crystal; space group; functional; remark; result; observed
Hg2Cd2ZnTe5; I-4m2; r2SCAN+rVV10; -; "convex hull distance ΔE_hull 11 meV/atom; cohesive energy Ec 2.20 eV atom⁻¹; calculated density 6.63 g/cc; ΔHf (incl. SOC) -0.369 eV atom⁻¹"; -
KClF4 (potassium tetrafluorochlorate); I4/mcm; r²SCAN; -; "convex hull distance ΔE_hull 0.0 meV/atom; cohesive energy Ec 2.49 eV atom⁻¹; calculated density 2.50 g/cc"; -
BaSi2As2; P42mc; r2SCAN+rVV10; -; "convex hull distance ΔE_hull 1 meV/atom; cohesive energy Ec 4.26 eV atom⁻¹; calculated density 4.57 g/cc"; -
Li2CdGeCl6; R3; r²SCAN; -; "convex hull distance ΔE_hull 46 meV/atom; cohesive energy Ec 3.06 eV atom⁻¹; calculated density 3.10 g/cc"; -
Sr2YCu2CrO8; P4/mmm; r2SCAN+U; -; "convex hull distance ΔE_hull 71 meV/atom; calculated density 5.81 g/cc"; -
C9H8ClNO3; P-1; r2SCAN+rVV10; -; "convex hull distance ΔE_hull 342 meV/atom; cohesive energy Ec 4.90 eV atom⁻¹; calculated density 1.57 g/cc"; -
NiMn2O4; Fdd2; r2SCAN+U; -; "convex hull distance ΔE_hull 68 meV/atom; calculated density 5.13 g/cc"; -
Ce(BH4)3; Fm-3c; r²SCAN; -; "convex hull distance ΔE_hull 0.0 meV/atom; cohesive energy Ec 3.49 eV atom⁻¹; calculated density 1.60 g/cc"; -
SnNbF7; P21/m; r2SCAN+rVV10; -; "convex hull distance ΔE_hull 0.0 meV/atom; cohesive energy Ec 4.92 eV atom⁻¹; calculated density 4.81 g/cc; ΔHf (incl. SOC) -3.084 eV atom⁻¹"; -
K3PmAc2S6; C2/m; r2SCAN+rVV10; 4f levels left out; "convex hull distance ΔE_hull 10 meV/atom; calculated density 4.27 g/cc; ΔHf (incl. SOC) -2.161 eV atom⁻¹"; -
Cd2TcI8; C2/m; r2SCAN+rVV10; -; "convex hull distance ΔE_hull 75 meV/atom; cohesive energy Ec 2.31 eV atom⁻¹; calculated density 5.19 g/cc; ΔHf (incl. SOC) -0.399 eV atom⁻¹"; -
Mg3IrO6; R-3; r²SCAN; -; "convex hull distance ΔE_hull 27 meV/atom; cohesive energy Ec 5.00 eV atom⁻¹; calculated density 5.54 g/cc; ΔHf (incl. SOC) -2.076 eV atom⁻¹"; -
Cu2GeF8; C2/m; r2SCAN+rVV10; -; "convex hull distance ΔE_hull 84 meV/atom; cohesive energy Ec 3.92 eV atom⁻¹; calculated density 4.56 g/cc"; -
CsCoAcF6; Imma; r2SCAN+U; -; "convex hull distance ΔE_hull 82 meV/atom; calculated density 5.35 g/cc; ΔHf (incl. SOC) -3.430 eV atom⁻¹"; -
K3V2MoO8; P-3m1; r2SCAN+U; -; "convex hull distance ΔE_hull 0.0 meV/atom; calculated density 3.48 g/cc"; -
RaSrEuBiO6; P-1; r²SCAN; -; "convex hull distance ΔE_hull 27 meV/atom; cohesive energy Ec 4.90 eV atom⁻¹; calculated density 7.95 g/cc; ΔHf (incl. SOC) -2.379 eV atom⁻¹"; -
ordered CsSe0.5S0.5; P21/c; r2SCAN+rVV10; -; "convex hull distance ΔE_hull 39 meV/atom; cohesive energy Ec 2.96 eV atom⁻¹; calculated density 3.97 g/cc"; -
Rb(N2)(N3); Pmmn; r2SCAN+rVV10; -; "convex hull distance ΔE_hull 20 meV/atom; cohesive energy Ec 4.29 eV atom⁻¹; calculated density 2.32 g/cc"; -
Cu3CrO6; R-3; r²SCAN; -; "convex hull distance ΔE_hull 191 meV/atom; cohesive energy Ec 4.21 eV atom⁻¹; calculated density 5.86 g/cc"; -
La2CrO6; C2/c; r²SCAN; -; "convex hull distance ΔE_hull 0.0 meV/atom; cohesive energy Ec 6.19 eV atom⁻¹; calculated density 5.51 g/cc"; -
NaMn5Br12; C2/m; r2SCAN+U+rVV10; -; "convex hull distance ΔE_hull 23 meV/atom; calculated density 4.28 g/cc"; -
Ag2HfTe3; P21/m; r2SCAN+rVV10; -; "convex hull distance ΔE_hull 60 meV/atom; cohesive energy Ec 3.89 eV atom⁻¹; calculated density 7.57 g/cc; ΔHf (incl. SOC) -0.467 eV atom⁻¹"; -
BiGaO3; P21/c; r²SCAN; -; "convex hull distance ΔE_hull 65 meV/atom; cohesive energy Ec 4.37 eV atom⁻¹; calculated density 7.60 g/cc; ΔHf (incl. SOC) -1.545 eV atom⁻¹"; -
Rb3SeI; Pnma; r2SCAN+rVV10; -; "convex hull distance ΔE_hull 30 meV/atom; cohesive energy Ec 2.74 eV atom⁻¹; calculated density 3.48 g/cc; ΔHf (incl. SOC) -1.406 eV atom⁻¹"; -
Nb3ICl7; P3m1; r2SCAN+rVV10; -; "convex hull distance ΔE_hull 15 meV/atom; cohesive energy Ec 4.33 eV atom⁻¹; calculated density 3.94 g/cc; ΔHf (incl. SOC) -1.513 eV atom⁻¹"; -
Ca2B2O5; P21/c; r²SCAN; -; "convex hull distance ΔE_hull 5 meV/atom; cohesive energy Ec 6.48 eV atom⁻¹; calculated density 2.83 g/cc"; density = 2.85 g/cm³
C16H8F8I4S2; P-1; r2SCAN+rVV10; -; "convex hull distance ΔE_hull 344 meV/atom; cohesive energy Ec 4.60 eV atom⁻¹; calculated density 2.83 g/cc; ΔHf (incl. SOC) -0.361 eV atom⁻¹"; -
CaV4O6; Cmcm; r²SCAN; -; "convex hull distance ΔE_hull 4 meV/atom; cohesive energy Ec 6.08 eV atom⁻¹; calculated density 4.97 g/cc"; -
Cs3Pu2Cl8; P-1; r2SCAN+U; -; "convex hull distance ΔE_hull 22 meV/atom; calculated density 3.86 g/cc"; -
C11H14N4O2; P1; r2SCAN+rVV10; -; "convex hull distance ΔE_hull 237 meV/atom; cohesive energy Ec 4.73 eV atom⁻¹; calculated density 1.41 g/cc"; -
SnTe3O8; Ia-3; r²SCAN; -; "convex hull distance ΔE_hull 0.0 meV/atom; cohesive energy Ec 4.01 eV atom⁻¹; calculated density 5.86 g/cc; ΔHf (incl. SOC) -1.260 eV atom⁻¹"; density = 6.02 g/cm³ (cubic, experimental density), formation enthalpy = -1613.7 kJ/mol, or -1.3937 eV/atom (cubic, 296 K, Knudsen effusion mass spectrometry)
NaTlCuCl6; C2; r2SCAN+rVV10; -; "convex hull distance ΔE_hull 17 meV/atom; cohesive energy Ec 2.87 eV atom⁻¹; calculated density 3.84 g/cc; ΔHf (incl. SOC) -1.136 eV atom⁻¹"; -